At the DFT-LDA level, Nb3HfO8 (C2/m) shows a volume of the unit cell (24 atoms) of 280.0 Å³.
At the r2SCAN meta-GGA level, Sn6Co4Gd (I-42m) shows a volume of the unit cell of 414.7 Å³, a number of formula units Z of 2 and a volume per atom of 18.85 Å³.
According to r2SCAN meta-GGA, CdGe3C2 (P3m1) has a volume of the unit cell of 101.4 Å³ and a number of formula units Z of 1.
According to MS1, CuAgBa2 (P4/mmm) has a volume of the unit cell (4 atoms) of 129.2 Å³ and a volume per atom of 32.29 Å³.
According to r2SCAN meta-GGA, GdMoO4F (P21/c) has a volume of the unit cell (28 atoms) of 404.9 Å³.
At the r2SCAN meta-GGA level, CmPdAl (P-62m) shows a volume of the unit cell (9 atoms) of 184.0 Å³.
At the r2SCAN meta-GGA level, RhLaBa2O6 (Fm-3m) shows a volume of the unit cell of 626.4 Å³ and a number of atoms in the cell of 40.
At the r2SCAN meta-GGA level, Au2Zr (I4/mmm) shows a volume of the unit cell (Z = 2) of 112.5 Å³.
At the PET-MAD-S 1.6 (machine-learned potential) level, SnZr2 (P4/nmm) shows a volume of the unit cell (Z = 2) of 139.2 Å³.
According to r2SCAN meta-GGA, CuPt5Mn2 (I4/mmm) has a volume of the unit cell (Z = 2) of 233.0 Å³.
At the r2SCAN meta-GGA level, Ru3ScGe (P-6) shows a volume of the unit cell of 1158 Å³ and a number of atoms in the cell of 75.
According to r2SCAN meta-GGA, Mo3IrBiO12 (P2_1/c) has a volume of the unit cell of 1265 Å³ and a number of atoms in the cell of 68.